Computed values

At the r2SCAN+rVV10 shifted to the HSE06 gap level, OsSe2Cl12 in Fdd2 shows a theoretical absorption onset relative to the band gap of 0.09 eV, a direct optical absorption onset E_onset at 10 μm⁻¹ of 2.89 eV, a direct optical absorption coefficient α at λ = 589 nm of 1.0 per μm and a maximum theoretical PV efficiency for a 0.5-micrometer-thick absorber (direct absorption only) of 16.3 %.
According to r2SCAN+rVV10 shifted to the HSE06 gap, Tl2InSbBr6 in R3 has a theoretical absorption onset relative to the band gap of 0.14 eV, a direct optical absorption onset E_onset at 10 μm⁻¹ of 2.70 eV, a direct optical absorption coefficient α at λ = 589 nm of 0.00 per μm and a maximum theoretical PV efficiency for a 0.5-micrometer-thick absorber (direct absorption only) of 12.3 %.
At the r2SCAN+rVV10 shifted to the HSE06 gap level, K5OBr2Cl in Immm shows a theoretical absorption onset relative to the band gap of 0.67 eV, a direct optical absorption onset E_onset at 10 μm⁻¹ of 6.06 eV, a direct optical absorption coefficient α at λ = 589 nm of 0.00 per μm and a maximum theoretical PV efficiency for a 0.5-micrometer-thick absorber (direct absorption only) of 4.1 %.
According to r2SCAN+rVV10 shifted to the HSE06 gap, MgHgSeS in R3m has a theoretical absorption onset relative to the band gap of 0.03 eV, a direct optical absorption onset E_onset at 10 μm⁻¹ of 2.53 eV, a direct optical absorption coefficient α at λ = 589 nm of 6.6 per μm and a maximum theoretical PV efficiency for a 0.5-micrometer-thick absorber (direct absorption only) of 31.6 %.
According to r2SCAN+rVV10 shifted to the HSE06 gap, Rb2GeI2Cl2 in I4/mmm has a theoretical absorption onset relative to the band gap of 0.00 eV, a direct optical absorption onset E_onset at 10 μm⁻¹ of 2.93 eV, a direct optical absorption coefficient α at λ = 589 nm of 2.3 per μm and a maximum theoretical PV efficiency for a 0.5-micrometer-thick absorber (direct absorption only) of 20.8 %.
At the r2SCAN+rVV10 shifted to the HSE06 gap level, Li2ZnSe2 in P3m1 shows a theoretical absorption onset relative to the band gap of 0.11 eV, a direct optical absorption onset E_onset at 10 μm⁻¹ of 3.84 eV, a direct optical absorption coefficient α at λ = 589 nm of 0.00 per μm and a maximum theoretical PV efficiency for a 0.5-micrometer-thick absorber (direct absorption only) of 10.0 %.
According to r2SCAN shifted to the HSE06 gap, NaAgZrS3 in P21/m has a theoretical absorption onset relative to the band gap of 0.27 eV, a direct optical absorption onset E_onset at 10 μm⁻¹ of 2.87 eV, a direct optical absorption coefficient α at λ = 589 nm of 0.00 per μm and a maximum theoretical PV efficiency for a 0.5-micrometer-thick absorber (direct absorption only) of 13.8 %.
At the r2SCAN shifted to the HSE06 gap level, Na2CrTi2S6 in C2/m shows a theoretical absorption onset relative to the band gap of 0.26 eV, a direct optical absorption onset E_onset at 10 μm⁻¹ of 1.69 eV, a direct optical absorption coefficient α at λ = 589 nm of 14 per μm and a maximum theoretical PV efficiency for a 0.5-micrometer-thick absorber (direct absorption only) of 25.5 %.
At the r2SCAN shifted to the HSE06 gap level, Li2Ti2Pt2GaAl in P-4m2 shows a theoretical absorption onset relative to the band gap of 0.40 eV, a direct optical absorption onset E_onset at 10 μm⁻¹ of 2.16 eV, a direct optical absorption coefficient α at λ = 589 nm of 1.7 per μm and a maximum theoretical PV efficiency for a 0.5-micrometer-thick absorber (direct absorption only) of 17.1 %.
According to r2SCAN+rVV10 shifted to the HSE06 gap, Ba2Ti3Se8 in C2/m has a theoretical absorption onset relative to the band gap of 0.02 eV, a direct optical absorption onset E_onset at 10 μm⁻¹ of 1.58 eV, a direct optical absorption coefficient α at λ = 589 nm of 25 per μm and a maximum theoretical PV efficiency for a 0.5-micrometer-thick absorber (direct absorption only) of 32.2 %.
At the r2SCAN shifted to the HSE06 gap level, platinum diphosphide in Pnnm shows a theoretical absorption onset relative to the band gap of 1.18 eV, a direct optical absorption onset E_onset at 10 μm⁻¹ of 1.98 eV, a direct optical absorption coefficient α at λ = 589 nm of 19 per μm and a maximum theoretical PV efficiency for a 0.5-micrometer-thick absorber (direct absorption only) of 4.8 %.
At the r2SCAN+rVV10 shifted to the HSE06 gap level, technetium tetraiodide in P2/c shows a theoretical absorption onset relative to the band gap of 0.04 eV, a direct optical absorption onset E_onset at 10 μm⁻¹ of 1.75 eV, a direct optical absorption coefficient α at λ = 589 nm of 34 per μm and a maximum theoretical PV efficiency for a 0.5-micrometer-thick absorber (direct absorption only) of 31.1 %.
According to r2SCAN+rVV10 shifted to the HSE06 gap, ordered W0.5Mo0.5Se2 in P-6m2 has a theoretical absorption onset relative to the band gap of 0.47 eV, a direct optical absorption onset E_onset at 10 μm⁻¹ of 2.01 eV, a direct optical absorption coefficient α at λ = 589 nm of 13 per μm and a maximum theoretical PV efficiency for a 0.5-micrometer-thick absorber (direct absorption only) of 20.3 %.
According to r2SCAN+rVV10 shifted to the HSE06 gap, Ba2MgNpS5 in Cmc21 has a theoretical absorption onset relative to the band gap of 0.07 eV, a direct optical absorption onset E_onset at 10 μm⁻¹ of 3.36 eV, a direct optical absorption coefficient α at λ = 589 nm of 0.00 per μm and a maximum theoretical PV efficiency for a 0.5-micrometer-thick absorber (direct absorption only) of 8.2 %.
At the r2SCAN+rVV10 shifted to the HSE06 gap level, AuBS2 in C2/c shows a theoretical absorption onset relative to the band gap of 0.37 eV, a direct optical absorption onset E_onset at 10 μm⁻¹ of 3.20 eV, a direct optical absorption coefficient α at λ = 589 nm of 0.00 per μm and a maximum theoretical PV efficiency for a 0.5-micrometer-thick absorber (direct absorption only) of 8.2 %.
At the r2SCAN shifted to the HSE06 gap level, KCuNpS3 in Cmcm shows a theoretical absorption onset relative to the band gap of 0.12 eV, a direct optical absorption onset E_onset at 10 μm⁻¹ of 2.32 eV, a direct optical absorption coefficient α at λ = 589 nm of 1.2 per μm and a maximum theoretical PV efficiency for a 0.5-micrometer-thick absorber (direct absorption only) of 19.6 %.
At the r2SCAN+U shifted to the HSE06 gap level, vanadium dioxide in Pnma shows a theoretical absorption onset relative to the band gap of 0.25 eV, a direct optical absorption onset E_onset at 10 μm⁻¹ of 2.75 eV, a direct optical absorption coefficient α at λ = 589 nm of 0.00 per μm and a maximum theoretical PV efficiency for a 0.5-micrometer-thick absorber (direct absorption only) of 10.8 %.